DFT results

Within r2SCAN+rVV10, the cesium mercury tin sulfide Cs2HgSnS4 (space group P2/c, monoclinic) is found to have a net moment per formula unit of 0.00 μB.
Within r2SCAN, CaTa2Al4 (space group I4/mmm) is found to have a net moment per formula unit of 0.00 μB.
Sc4As3S (space group Cmmm, orthorhombic) was studied in r2SCAN, where its net moment per formula unit equals 0.00 μB.
AuPbBi intermetallic (space group F-43m, cubic) was studied in PBEsol, where its net moment per formula unit equals 0.00 μB.
AuAsS (space group P2_1/m, monoclinic) was studied in HSE06+D3, where its net moment per formula unit equals 0.00 μB.
Within PBE+U, rock salt VN (remark: in its own antiferromagnetic order) is found to have a net moment per formula unit of 0.00 μB.
WIr2Co intermetallic (space group Ama2, orthorhombic) was studied in HSE06 (remark: another spin order may be lower), where its net moment per formula unit equals 1.65 μB.
Within PBE, FeSrCO2 (space group P4/mmm, tetragonal) (remark: another spin order may be lower) is found to have a net moment per formula unit of 1.72 μB.
the gadolinium tantalum oxide GdTa4O12 (space group Pm, monoclinic) was studied in r2SCAN (remark: the magnetic order is undecided), where its net moment per formula unit equals 8.00 μB.
Ba2SrFeO6 (space group Fm-3m) was studied in optB88-vdW, where its net moment per formula unit equals 4.0 μB.
Within r2SCAN, the lanthanum magnesium nitride La2Mg3N4 (space group P2_1/m, monoclinic) is found to have a net moment per formula unit of 0.00 μB.
AlSbO3 (space group Pcca, orthorhombic) was studied in r2SCAN+rVV10, where its net moment per formula unit equals 0.00 μB.
the tungsten ruthenium beryllium boride W2Ru5BeB2 (space group P4/mbm, tetragonal) was studied in r2SCAN, where its net moment per formula unit equals 0.00 μB.
the strontium iron oxide Sr2Fe2O5 (space group Fmmm, orthorhombic) was studied in r2SCANh, where its net moment per formula unit equals 0.00 μB.
BiLa2O3Br3 (space group Pmmn, orthorhombic) was studied in r2SCAN, where its net moment per formula unit equals 0.00 μB.
Within r2SCAN+U, NaTi7V7O28S (space group P1, triclinic) is found to have a net moment per formula unit of 0.00 μB.
the calcium zinc arsenide CaZn2As2 (space group P-3m1, trigonal) was studied in r2SCAN, where its net moment per formula unit equals 0.00 μB.
Within revPBE, the copper hafnium vanadium oxide Cu2HfVO4 (space group P4/mmm, tetragonal) (remark: another spin order may be lower) is found to have a net moment per formula unit of 2.40 μB.
Within HSEsol, Fr2KInCl6 (space group Fm-3m) is found to have a net moment per formula unit of 0.00 μB.
the nickel indium sulfide Ni5InS2 (space group I4/mmm, tetragonal) was studied in r2SCAN (remark: the magnetic order is undecided), where its net moment per formula unit equals 0.00 μB.
Within r2SCANh, the barium mercury oxide BaHgO2 (space group P-31m, trigonal) is found to have a net moment per formula unit of 0.00 μB.
CaMnO4Se (space group P2_12_12_1, orthorhombic) was studied in r2SCAN+U, where its net moment per formula unit equals 0.00 μB.
Within r2SCAN+rVV10, the silver telluride Ag10Te (space group I4/mmm, tetragonal) is found to have a net moment per formula unit of 0.00 μB.
Within HSE06, the iron gallium germanide Fe3GaGe2 (space group Cmmm, orthorhombic) (remark: another spin order may be lower) is found to have a net moment per formula unit of 7.56 μB.